| Compound | Symmetry | System | Functional | Result | measured |
|---|---|---|---|---|---|
| Co<sub>2</sub>FeSi | P4/mmm, tetragonal | - | r²SCAN | number of electrons in occupied 3d states per Co atom 7.9; mean energy of the filled cobalt 3d states measured from the Fermi level -2.97 eV; number of electrons in occupied 3d states per Fe atom 6.6; mean energy of the filled iron 3d states measured from the Fermi level -3.95 eV; number of electrons in occupied 3p states per Si atom 3.1; mean energy of the filled silicon 3p states measured from the Fermi level -5.56 eV | - |
| Na(110)–BaF<sub>2</sub>(111) interface | - | - | r²SCAN+rVV10 with HSE06 band edges | n-type barrier height 1.62 eV | - |
| Nb<sub>2</sub>CdCl<sub>6</sub> | C2/m, monoclinic | - | r²SCAN+D3(BJ) | a-axis length 14.02 angstrom; b-axis lattice constant 3.394 angstrom; lattice parameter c 8.554 angstrom; density ρ 4.360 g/cm^3; average nearest-neighbor distance 2.536 angstrom; interaxial angle β in the conventional cell 107.0 ° | - |
| 2H-silver iron oxide (11-20) | P6<sub>3</sub>/mmc, hexagonal | outermost layer AgFeO<sub>2</sub>, subsurface AgFeO<sub>2</sub> | r²SCAN+U | calculated surface bandgap E<sub>g</sub> 1.66 eV | - |
| Ge2Te3 | R-3m | - | LDA | density of electronic states g(E) within roughly 0.2 eV on either side of the Fermi level 0.561 states/eV per atom | - |
| SrMgIn<sub>2</sub>Al | I-4m2, tetragonal | - | r²SCAN | a-axis length 4.602 angstrom; lattice parameter c 12.40 angstrom; density ρ 4.659 g/cm^3; average nearest-neighbor distance 2.984 angstrom | - |
| Co<sub>5</sub>Ni<sub>3</sub> | Cmmm, orthorhombic | - | r²SCAN | Drude plasma frequency 6.66 eV; root-mean-square Fermi velocity 4.55 ×10⁵ m/s; electrical resistivity times electron MFP 7.42 ×10⁻¹⁶ Ω m²; smallest principal plasma frequency 6.59 eV; ω<sub>p</sub>,max 6.73 eV; resistivity scaling figure of merit ρλ for the best axis 7.17 ×10⁻¹⁶ Ω m² | - |
| wurtzite aluminum monophosphide | P6<sub>3</sub>mc, hexagonal | -0.75% biaxial strain in the (0001) plane | PBEsol | lowest optical-branch frequency at the BZ center (negative for an imaginary mode) 97.98 1/cm; average ε<sub>∞</sub> 8.416; n<sub>∞</sub> (orientational average) 2.901; Δn (n<sub>e</sub> − n<sub>o</sub>) 0.074 | unstrained AlP (F-43m): refractive index 3.027; unstrained AlP (sphalerite, F-43m): electronic permittivity 7.5 (derived from refractive index measurements) |
| Pbam Bi<sub>2</sub>Al<sub>4</sub>O<sub>9</sub>(001) with a Fd-3m MgAl<sub>2</sub>O<sub>4</sub>(100) overlayer, fit 3 | - | - | r²SCAN+rVV10 | shortest interatomic distance across the interface 1.78 angstrom | - |
| Cu2MnTe3 | P21/m | - | r²SCAN+rVV10 | mean atoms-in-molecules (AIM) charge on Cu 0.11 e; mean atoms-in-molecules (AIM) charge on Mn 0.88 e; mean atoms-in-molecules (AIM) charge on Te -0.37 e | - |
| Sr<sub>2</sub>AuIn<sub>3</sub> | Fmmm, orthorhombic | - | r²SCAN | dip position in the reflection spectrum 420 nm; R at the reflectance dip 39 % | - |
| HfNbP | Pnma, orthorhombic | - | r²SCAN | Drude plasma frequency 3.40 eV; root-mean-square Fermi velocity 4.03 ×10⁵ m/s; electrical resistivity times electron MFP 18.6 ×10⁻¹⁶ Ω m²; smallest principal plasma frequency 2.95 eV; ω<sub>p</sub>,max 3.62 eV; resistivity scaling figure of merit ρλ for the best axis 16.3 ×10⁻¹⁶ Ω m² | - |
| Rb<sub>2</sub>PbSn<sub>2</sub>S<sub>4</sub> | C2/m, monoclinic | - | r²SCAN+rVV10 | Sn–S nearest-neighbor distance 2.51 angstrom; Pb–S nearest-neighbor distance 2.94 angstrom; Rb–S nearest-neighbor distance 3.24 angstrom | - |
| Fr<sub>2</sub>ThPo<sub>3</sub> | C2/m, monoclinic | - | r²SCAN+rVV10 | V<sub>zz</sub>(Th) -2.86 ×10²¹ V/m²; EFG asymmetry parameter η at the Th site 0.34; abs(C<sub>Q</sub>) for Th 215 MHz; max. NQR freq. (Th) 63.3 MHz | - |
| TiW2MoSi8 | Cmmm | - | PET-OMat-S (machine-learned potential) | lowest optical-branch frequency at the BZ center (negative for an imaginary mode) 138.0 1/cm | - |
| BaCuZn<sub>2</sub> | R-3m, rhombohedral | - | r²SCAN | number of electrons in occupied 5p states per Ba atom 6.0; mean energy of the filled barium 5p states measured from the Fermi level -14.27 eV; number of electrons in occupied 3d states per Cu atom 9.8; mean energy of the filled copper 3d states measured from the Fermi level -2.98 eV; number of electrons in occupied 3d states per Zn atom 10; mean energy of the filled zinc 3d states measured from the Fermi level -7.42 eV | - |
| ordered Ba<sub>0.2</sub>Sr<sub>0.8</sub>O | C2/m, monoclinic | free holes | r²SCAN + SOC | peak thermoelectric power factor per relaxation time at 300 K 17 ×10¹⁰ W/(m K² s); peak thermoelectric power factor per relaxation time at 600 K 23 ×10¹⁰ W/(m K² s); peak thermoelectric power factor per relaxation time at 900 K 23 ×10¹⁰ W/(m K² s) | - |
| MgFeIrO<sub>6</sub> | P-31c, trigonal | - | r²SCAN+U | mean atoms-in-molecules (AIM) charge on Mg 1.76 e; mean atoms-in-molecules (AIM) charge on Fe 1.99 e; mean atoms-in-molecules (AIM) charge on Ir 2.40 e; mean atoms-in-molecules (AIM) charge on O -1.02 e | - |
| Nb7B6C3 | Cmmm | - | r²SCAN | real relative permittivity (n² − k²) at 633 nm 11; ε″(633 nm) 35 | - |
| Fm-3m GeTe(111)/R-3 ZnGeO<sub>3</sub>(0001) junction | - | - | r²SCAN+rVV10 with HSE06 band edges | VBO (GeTe relative to ZnGeO<sub>3</sub>) 3.68 eV; CBO (GeTe relative to ZnGeO<sub>3</sub>) -0.498 eV | - |
| moissanite-6H (carborundum) | - | Co incorporated on the Si sublattice, site 2b at 1/3 2/3 0.17 | r²SCAN with HSE06 band edges | zero-phonon line energy E<sub>ZPL</sub> for capture of an electron by the defect with charge +1 1.57 eV; Franck-Condon shift d<sub>FC</sub> for capture of an electron by a center of charge +1 0.34 eV; mean phonon energy E<sub>ph</sub> for capture of an electron by the +1 charge state 85 meV; lower bound on the Huang–Rhys factor S for electron capture in charge state +1 4.0; classical energy barrier to non-radiative electron capture by the defect in charge state +1 1.11 eV; peak photon energy emitted if electron capture by the +1 charge state is radiative 1.23 eV | - |
| Ca2Ag3GaSn4 | P-4m2 | - | r²SCAN | mean Bader atomic volume of calcium 16.1 Å³; mean Bader atomic volume of silver 24.8 Å³; mean Bader atomic volume of gallium 21.1 Å³; mean Bader atomic volume of tin 28.6 Å³ | - |
| NbV<sub>3</sub>C<sub>4</sub> | Pm-3m, cubic | - | HSE06 | lowest optical-branch frequency at the BZ center (negative for an imaginary mode) 232.4 1/cm | - |
| SrIr<sub>2</sub>Al<sub>2</sub> | P4/nmm, tetragonal | - | r²SCAN | density of states at the Fermi energy including spin-orbit interaction 0.31 per eV per atom | - |
| YFeAl<sub>2</sub> | Cmcm, orthorhombic | - | r²SCAN | heat of formation -0.33 eV per atom | - |
| TiGeO<sub>4</sub> | Cmmm, orthorhombic | - | GW (G0W0@r²SCAN) | calculated band gap 3.19 eV | - |
| Ba<sub>3</sub>BiO<sub>6</sub> | P2<sub>1</sub>/c, monoclinic | - | r²SCAN | net μ<sub>spin</sub> (SOC) 0.99 μB per formula unit | - |
| HfCoIrGa | F-43m | - | r²SCAN + SOC | magnetic anisotropy energy density -4.18 MJ/m³; MCA energy -1.5 meV per magnetic atom | - |
| Rb<sub>2</sub>KCo<sub>2</sub>F<sub>7</sub> | Imm2, orthorhombic | - | HSE06 | magnitude of the largest Co magnetic moment within atomic spheres 2.64 Bohr magnetons | - |
| Ag<sub>2</sub>FeSbO<sub>6</sub> | P2<sub>1</sub>/c, monoclinic | - | r²SCAN+U | T<sub>CW</sub> -61 K | - |
| Fe2Cr3O12 | Pbcn | - | r²SCAN+U | mean atoms-in-molecules (AIM) charge on Fe 2.05 e; mean atoms-in-molecules (AIM) charge on Cr 2.25 e; mean atoms-in-molecules (AIM) charge on O -0.90 e | - |
| ScF3 | R-3c | electrons | HSE06 + SOC | Seebeck coefficient (1e+18 cm⁻³ doping, 300 K) -753 μV/K; Seebeck coefficient (1e+19 cm⁻³ doping, 300 K) -555 μV/K; Seebeck coefficient (1e+20 cm⁻³ doping, 300 K) -357 μV/K; Seebeck coefficient (1e+21 cm⁻³ doping, 300 K) -165 μV/K | - |